Calculated properties

r²SCAN predicts that MnPtZn2 in I4/mmm has a bulk elastic modulus of 145 GPa.

r²SCAN predicts that YbZnPb in P6$_{3}$mc has a bulk elastic modulus of 52 GPa.

MACE-MPA-0 (machine-learned potential) predicts that Mn$_{3}$Zn$_{11}$ in Immm has a bulk elastic modulus of 76 GPa.

r²SCAN predicts that WRu3 in Pmmn has a bulk elastic modulus of 333 GPa.

r²SCAN predicts that Y$_{2}$Pt$_{9}$Ge in P4/mmm has a bulk elastic modulus of 198 GPa.

r2SCAN+U predicts that MgFeV(P$_{2}$O$_{7}$)$_{2}$ in P1 has a bulk elastic modulus of 71 GPa.

LAK predicts that rock-salt CaTe has a bulk elastic modulus of 39 GPa. In experiments on it, the bulk modulus is 42 GPa (NaCl type, mean cation polyhedral modulus, equals crystal's by symmetry).

r²SCAN predicts that TiTa$_{2}$Fe$_{8}$Al in P3m1 has a bulk elastic modulus of 163 GPa.